First-principles data

compound, symmetry, theory, formation energy relative to the convex hull [meV atom⁻¹], energy of cohesion [eV atom⁻¹], N(E_F) [per eV per atom], γ_band [mJ/(mol K²)], mass per unit volume [g/cm^3], formation energy with SOC [eV atom⁻¹]
intermetallic YAuGa, "C2/m, no. 12", r2SCAN meta-GGA, 31, 4.35, 0.33, 2.34, 9.54, -0.915